We ran r2SCAN on trigonal NaAu3Se2 (P-3m1) and found that its E_f is -0.33 eV atom⁻¹.

When tetragonal ScNi4Be8 (I4/mmm) is calculated with r²SCAN, from the Fermi surface, the directionally averaged Drude plasma energy is 5.08 eV.